SiGeO4 (C2221) by PBEsol -> unit-cell volume 351.4 Å³, number of formula units Z 4, volume per atom 14.64 Å³
La₃SmAl₂ (P2₁/m, no. 11) by r2SCAN -> cell volume V 358.9 Å³, number of formula units Z 2
B2 LuAu (Pm-3m) by r2SCAN -> unit cell volume 43.27 Å³, number of formula units Z 1
Mn₈Al₇Si₉ (P4mm, no. 99) by r2SCAN -> unit cell volume (24 atoms) 283.9 Å³, volume per atom 11.83 Å³
In5Te6 (C2/m) by LDA -> unit cell volume (22 atoms) 648.8 Å³
cubic perovskite KOsO₃ by PBE -> volume of the conventional unit cell 60.05 Å³, number of formula units Z 1
In₄GeO₃ (I4/mmm, no. 139) by r2SCAN -> cell volume 265.9 Å³, number of formula units Z 2, volume per atom 16.62 Å³
LiTaRhTl (F4̄3m, no. 216) by BLYP -> cell volume V 272.9 Å³, number of formula units Z 4, volume per atom 17.06 Å³
TlPrMo2O8 (P4/nnc) by r2SCAN -> unit-cell volume (Z = 2) 383.8 Å³
Ni₃O₄ (Imma, no. 74) by r²SCAN+U -> unit cell volume 273.8 Å³, number of atoms in the cell 28
Y₃Ge₅Br (I4̄m2, no. 119) by r²SCAN+rVV10 -> unit cell volume 787.0 Å³, number of formula units Z 4, volume per atom 21.86 Å³
CsZn₄N₂As (P4/mmm, no. 123) by PBEsol -> volume of the conventional unit cell 137.0 Å³, number of formula units Z 1